1. rhombohedral PbSiC₃ (R3̄m): r²SCAN+rVV10 unit cell volume (hexagonal axes) 462.4 Å³, number of formula units Z 6, volume per atom 15.41 Å³